Formula & Space group & Theory & μ_0M (r2SCAN) [T] & Self-consistent r2SCAN anisotropy field [T] & Theoretical maximum BH product from self-consistent r2SCAN calculations [kJ/m³] & Self-consistent r2SCAN magnetic hardness parameter \\
\hline
YFeOs & P4122 & r2SCAN & 0.56 & -8.9 & 0 & 0.00 \\
MnPo2 & R-3m & r2SCAN & 0.42 & 146.6 & 36 & 13.15 \\